Computed values

PET-MAD, harmonic (on a structure that the potential relaxed and DFT didn't) predicts that lithium imide (Li2NH) in Cmcm, no. 63 has an upper-to-lower edge frequency ratio of the lowest phonon band gap (machine-learning potential, 1 if no gap) of 1.18, a MLIP zero-point energy E_ZPE of 131.7 meV atom⁻¹, a vibrational entropy at 298 K by a learned potential of 48.4 J/(mol K) and a MLIP harmonic CV(298 K) of 61.2 J/(mol K).

a learned potential, harmonic, on a structure that the potential relaxed and DFT didn't predicts that Ir2NaSi2 in I4/mmm, no. 139 has an upper-to-lower edge frequency ratio of the lowest phonon band gap (machine-learning potential, 1 if no gap) of 1.06, a MLIP zero-point energy E_ZPE of 44.3 meV atom⁻¹ and a vibrational entropy at 298 K by a learned potential of 134.0 J/(mol K).